DFT results

| Formula | Symmetry | Case | Method | Remark | Result | measured |
|---|---|---|---|---|---|---|
| NaCuAl2Se4 | I-42m | - | r2SCAN shifted to the HSE06 gap | - | theoretical energy difference ΔE (absorption onset minus band gap) 0.07 eV; E_onset (direct absorption, α = 10/μm) 3.46 eV; α at 589 nm (direct transitions only) 0.00 per μm; theoretical maximum power conversion efficiency of a 0.5 μm thick solar cell from direct absorption 14.7 % | - |
| BaSr2Ti2O7 | I4/mmm, no. 139 | - | r2SCAN + spin-orbit coupling | - | valence-band spin splitting Δv 0.00 meV; VB spin-splitting coefficient α 0.00 eV Å; spin-splitting energy ΔE (CB) 0.00 meV; conduction band spin splitting parameter αc 0.00 eV Å | - |
| Tl2ZrTa2WO11 | C2/c, no. 15 | - | r²SCAN | - | formation enthalpy -2.65 eV/atom | - |
| KPaSe2S | P4/mmm | - | HSE | - | theoretical minimum direct band gap 1.60 eV; bandgap calculated with spin–orbit coupling (SOC) 1.34 eV; theoretical lowest direct energy gap with spin–orbit effects 1.34 eV | - |
| inverse Heusler Fe2CoGe | - | Mo_Ge, 12.5% Mo doping | PBEsol+DMFT | - | largest lasting magnetic moment of any d shell in the paramagnetic regime 2.555 Bohr magnetons; largest unscreened (instantaneous) d-shell local moment 2.750 Bohr magnetons | - |
| PdSb2O6 | P-31m | - | r²SCAN | - | bulk-to-shear modulus ratio 2.16; longitudinal sound velocity 5.82 km/s; shear sound velocity 3.11 km/s; average acoustic velocity 3.48 km/s; Debye characteristic temperature 448 K; minimum lattice thermal conductivity κ_min 1.3 W/(m K) | - |
| SrAcTcN4 | P21/m | - | r²SCAN | - | principal EFG component Vzz at the Sr site -8.47 ×10²¹ V/m²; EFG asymmetry parameter η at the Sr site 0.67; unsigned quadrupole coupling constant (QCC) of Sr 62.5 MHz; highest pure quadrupole resonance frequency of strontium 10.0 MHz; principal EFG component Vzz at the Ac site -29.8 ×10²¹ V/m²; EFG asymmetry parameter η at the Ac site 0.71 | - |
| Cu2ZrTe3 | C2/m, no. 12 | H_i, under the most favorable growth conditions for the defect | r2SCAN+rVV10 with HSE06 band edges | - | defect formation energy E^f for a mid-gap Fermi level 1.50 eV | - |
| pyrochlore Lu2Mn2O7 | - | T = 300 K | r2SCAN+U | - | κL 4.4 W/(m K); κL (isotopically pure) 4.4 W/(m K); lattice thermal conductivity at a grain size of 100 nm 2.8 W/(m K); lattice thermal diffusivity (D_lat) 1.5 mm²/s; constant-volume volumetric heat capacity ρc_v 2.88 MJ/(m³ K); Cv-weighted anharmonic phonon linewidth as % of frequency 2.9 | - |
| tetragonal CuGaS2(110) on cubic LaAlO3(110) | - | - | r2SCAN+rVV10 with HSE06 band edges | - | valence-band offset (CuGaS2 minus LaAlO3) 2.76 eV; conduction-band offset (CuGaS2 minus LaAlO3) 0.08 eV | - |
| stannite Cu2ZnGeSe4 | I-42m | (111) surface | r²SCAN | - | E_surf 0.49 J m-2 | - |
| V5Pd | Cmmm | -0.75% uniaxial strain along [001] | SevenNet-l3i5 (machine-learned potential) | - | volume per atom 13.8 Å^3/atom | - |
| ScUTe3 | Cmcm, no. 63 | - | r2SCAN+rVV10 | - | electron occupation of the 3d subshell per scandium atom 1.7; barycentre of the filled part of the Sc 3d band referenced to the Fermi energy -2.98 eV; electron occupation of the 6d subshell per uranium atom 2.2; electron occupation of the 5f subshell per uranium atom 3.2; barycentre of the filled part of the U 5f band referenced to the Fermi energy -0.51 eV; electron occupation of the 5s subshell per tellurium atom 1.7 | - |
| MnPtTeO6 | P-31c, no. 163 | (0001) surface plane, top layer half a plane of Mn, then 3 O | r2SCAN+U | - | position of filled surface states above the valence band edge 0.17 eV; mean of the two principal surface stresses (tension positive) -2.2 N/m | - |
| Co21Ga0.5Cr1.5B6 | Fm-3m | random alloy | r²SCAN | - | volume per atom 9.7 Å^3/atom | - |
| B-gadolinium sesquioxide | - | (100) surface plane, top layer GdO, then O, from the bulk band edges | HSE | - | CBM depth below vacuum -0.13 eV | Gd2O3 (Ia-3): surface electron affinity 2.5 eV |
| disilver selenide | I4/m, no. 87 | - | DD-r2SCANH with spin-orbit coupling | - | excess of the smallest direct bandgap over the fundamental bandgap at the DD-r2SCANH level 0.00 eV | - |
| Pnma Co2Si(001) on Cmc21 BaMgF4(010) | - | - | r2SCAN+rVV10 | - | d_min (film–substrate) 2.11 Å; interfacial dipole shift 0.90 eV | - |
| ordered Hf1.5Ti1.5CN2 | P4mm, no. 99 | O_N (site 3 of 4), 1 out of 16 | r²SCAN | - | a 3.128 Å; length of lattice vector c 13.41 Å; ⟨d⟩ from the doped site to its 6 NNs 2.343 Å; volume change per atom 0.285 % | - |
| interface between In(101) and MgO(110) (rock salt type) | - | - | r2SCAN+rVV10 | - | interlayer distance at the interface 2.45 Å | - |
| rubidium vanadyl phosphate | P212121, no. 19 | - | r2SCAN+U and HSE06 | - | elastic constant C11 72.7 GPa; elastic constant C12 19.0 GPa; elastic constant C13 21.2 GPa; elastic constant C22 50.7 GPa; elastic constant C23 39.3 GPa; elastic constant C33 60.1 GPa | - |
| C6H4HgN4S2 | C2/c | - | r2SCAN+rVV10 | - | formation enthalpy 0.14 eV/atom | - |
| orthorhombic LaRh(010) contact to cubic LaAlO3(110) | - | - | r2SCAN+rVV10 with HSE06 band edges | this method failed a lab check: a barrier's change between two metals on one substrate | n-type Schottky barrier 0.65 eV; p-type Schottky barrier 4.21 eV | - |
| V6WRu | I4/mmm, no. 139 | (114) surface plane | r²SCAN | - | electron work function 4.76 eV | - |
| HfV2F8 | C2/m, no. 12 | - | r2SCAN+U | - | effective mass of electrons along the crystallographic c axis 1.7 m_e; effective electron mass in the b direction 2.2 m_e; effective mass of electrons normal to the (100) plane 28 m_e | - |
| Re contact on SiGe(001) | - | - | r²SCAN | - | interfacial energy γ 1.24 J m-2 | - |
| TiSnF6 | C2/c, no. 15 | electrons | HSE06 + spin-orbit coupling | The electrons are so heavy that they may hop rather than move in bands, which the calculation assumes | maximum power factor per unit relaxation time (PF/τ) at 300 K 4.0 ×10¹⁰ W/(m K² s); maximum power factor per unit relaxation time (PF/τ) at 600 K 4.5 ×10¹⁰ W/(m K² s) | - |
| amorphous Si42Y31La27 oxide | - | - | a learned potential | - | mass density ρm 4.472 g/cc; atomic number density 70.012 atoms/nm³; mean cationic coordination number 5.714 | - |
| C18H10Br2Cl4N2 | P21/c | - | r2SCAN+rVV10 | - | unsigned quadrupole coupling constant (QCC) of Br 536 MHz; highest pure quadrupole resonance frequency of bromine 269 MHz | - |
| HfMnRhFe | P-42m, no. 111 | - | PET-OMat-S (machine-learned potential) | - | formation enthalpy -0.30 eV/atom | - |
| TlScIn2F6 | R-3, no. 148 | - | r²SCAN | - | energy above hull (E_hull) 76 meV/atom; cohesion energy 4.41 eV/atom; D_calc 5.26 g/cc; E_form (SOC) -2.768 eV/atom | - |
| GeSb2Se2Te2 | Cm, no. 8 | I_Te (next to 3 Ge and 3 Sb), 1 out of 12 | HSE | doubtful: it includes the strain energy of another functional's geometry | substitutional energy 0.55 eV | - |